Computed values

r²SCAN+U run on Y3Fe4GaO12 [I-42d] finished: E_hull = 0.0 meV/atom, calculated density = 5.27 g/cm3
DFT (r2SCAN) run on Sr2YTaO6 [C2/m] finished: E_hull = 7 meV/atom, E_coh = 6.73 eV atom⁻¹, calculated density = 6.36 g/cm3, energy of formation including the spin-orbit interaction = -3.461 eV atom⁻¹
r²SCAN+U+rVV10 run on CrBr3 [R-3] finished: E_hull = 0.0 meV/atom, calculated density = 4.55 g/cm3; vs experiment: density = 4.68 g/cm³
r²SCAN+rVV10 run on Rb3NbTe3Se [R3m] finished: E_hull = 34 meV/atom, E_coh = 3.48 eV atom⁻¹, calculated density = 4.18 g/cm3, energy of formation including the spin-orbit interaction = -1.041 eV atom⁻¹
r²SCAN+U run on monoclinic Pu2LaO6 [Cm] finished: E_hull = 35 meV/atom, calculated density = 9.79 g/cm3
DFT (r2SCAN) run on orthorhombic RhCuCsF6 [Imma] finished: E_hull = 0.0 meV/atom, E_coh = 3.86 eV atom⁻¹, calculated density = 4.86 g/cm3
r²SCAN+U run on orthorhombic MnLiP3O9 [P2_12_12_1] finished: E_hull = 0.0 meV/atom, calculated density = 3.09 g/cm3
r²SCAN+U run on Li4Cu3FeO8 [R-3m] finished: E_hull = 27 meV/atom, calculated density = 4.79 g/cm3
r²SCAN+rVV10 run on triclinic ZrAuF6 [P-1] finished: E_hull = 143 meV/atom, E_coh = 4.69 eV atom⁻¹, calculated density = 5.64 g/cm3, energy of formation including the spin-orbit interaction = -2.803 eV atom⁻¹
r²SCAN+rVV10 run on cubic Rb6O5AsCl [F-43m] finished: E_hull = 67 meV/atom, E_coh = 3.54 eV atom⁻¹, calculated density = 3.45 g/cm3
DFT (r2SCAN) run on CoAsS [P213] finished: E_hull = 12 meV/atom, E_coh = 3.99 eV atom⁻¹, calculated density = 6.41 g/cm3; vs experiment: density = 6330 kg/m³ (cobaltite)
DFT (r2SCAN) run on monoclinic Ta2Bi2CaO9 [C2/m] finished: E_hull = 44 meV/atom, E_coh = 6.00 eV atom⁻¹, calculated density = 8.34 g/cm3, energy of formation including the spin-orbit interaction = -2.496 eV atom⁻¹
r²SCAN+rVV10 run on triclinic C7H11Cl3O [P-1] finished: E_hull = 155 meV/atom, E_coh = 4.20 eV atom⁻¹, calculated density = 1.55 g/cm3
r²SCAN+rVV10 run on orthorhombic ThSrS3 [Pnma] finished: E_hull = 25 meV/atom, E_coh = 5.89 eV atom⁻¹, calculated density = 5.47 g/cm3, energy of formation including the spin-orbit interaction = -2.385 eV atom⁻¹
DFT (r2SCAN) run on cubic Ti4InSe8 [F-43m] finished: E_hull = 6 meV/atom, E_coh = 4.41 eV atom⁻¹, calculated density = 5.13 g/cm3
r²SCAN+rVV10 run on K3Mn2USe6 [C2/m] finished: E_hull = 18 meV/atom, E_coh = 3.97 eV atom⁻¹, calculated density = 4.95 g/cm3, energy of formation including the spin-orbit interaction = -1.320 eV atom⁻¹
r²SCAN+rVV10 run on monoclinic C10H8Cl4O6Pb [C2/c] finished: E_hull = 291 meV/atom, E_coh = 4.70 eV atom⁻¹, calculated density = 2.40 g/cm3, energy of formation including the spin-orbit interaction = -0.510 eV atom⁻¹
DFT (r2SCAN) run on monoclinic PuTl2O2F4 [C2/m] finished: E_hull = 29 meV/atom, E_coh = 4.41 eV atom⁻¹, calculated density = 7.95 g/cm3, energy of formation including the spin-orbit interaction = -2.559 eV atom⁻¹
r²SCAN+rVV10 run on monoclinic InNa5Cl6 [C2/m] finished: E_hull = 42 meV/atom, E_coh = 3.26 eV atom⁻¹, calculated density = 2.61 g/cm3
DFT (r2SCAN) run on tetragonal GaMg2AgS4 [I-42m] finished: E_hull = 12 meV/atom, E_coh = 3.76 eV atom⁻¹, calculated density = 3.33 g/cm3
r²SCAN+rVV10 run on C8H5NO4 [Pna21] finished: E_hull = 405 meV/atom, E_coh = 5.22 eV atom⁻¹, calculated density = 1.68 g/cm3
r²SCAN+rVV10 run on trigonal Mg2SrRb3Cl9 [P-3m1] finished: E_hull = 34 meV/atom, E_coh = 3.73 eV atom⁻¹, calculated density = 2.85 g/cm3
r²SCAN+rVV10 run on K2Zn2Te2S [C2/m] finished: E_hull = 39 meV/atom, E_coh = 2.87 eV atom⁻¹, calculated density = 4.07 g/cm3, energy of formation including the spin-orbit interaction = -0.969 eV atom⁻¹
DFT (r2SCAN) run on monoclinic Cu2Na3SbO6 [C2/m] finished: E_hull = 13 meV/atom, E_coh = 4.01 eV atom⁻¹, calculated density = 5.09 g/cm3, energy of formation including the spin-orbit interaction = -1.460 eV atom⁻¹
DFT (r2SCAN) run on cubic Hg3SrCs4F12 [Im-3m] finished: E_hull = 12 meV/atom, E_coh = 3.39 eV atom⁻¹, calculated density = 6.07 g/cm3, energy of formation including the spin-orbit interaction = -2.560 eV atom⁻¹
r²SCAN+rVV10 run on BaN2Br2 [P-3m1] finished: E_hull = 66 meV/atom, E_coh = 4.44 eV atom⁻¹, calculated density = 3.30 g/cm3
r²SCAN+rVV10 run on rhombohedral Tl2KAsCl6 [R-3] finished: E_hull = 39 meV/atom, E_coh = 2.93 eV atom⁻¹, calculated density = 4.15 g/cm3, energy of formation including the spin-orbit interaction = -1.237 eV atom⁻¹
DFT (r2SCAN) run on cubic PaGdSr2O6 [Fm-3m] finished: E_hull = 157 meV/atom, E_coh = 6.53 eV atom⁻¹, calculated density = 6.48 g/cm3, energy of formation including the spin-orbit interaction = -3.438 eV atom⁻¹
DFT (r2SCAN) run on monoclinic Sm2Pm3PrN6 [C2/m] (remark: 4f levels left out) finished: E_hull = 5 meV/atom, calculated density = 7.99 g/cm3
r²SCAN+U+rVV10 run on Fe2VBr8 [C2/m] finished: E_hull = 73 meV/atom, calculated density = 4.11 g/cm3
DFT (r2SCAN) run on rhombohedral U3MgK4N8 [R-3m] finished: E_hull = 14 meV/atom, E_coh = 4.80 eV atom⁻¹, calculated density = 6.40 g/cm3, energy of formation including the spin-orbit interaction = -1.101 eV atom⁻¹
DFT (r2SCAN) run on rhombohedral YbO3H3 [R-3] finished: E_hull = 0.0 meV/atom, E_coh = 4.44 eV atom⁻¹, calculated density = 5.40 g/cm3, energy of formation including the spin-orbit interaction = -1.948 eV atom⁻¹; vs experiment: YbO3H3 (phase not stated): density = 6.33 g/cm³ (single crystal, pycnometer)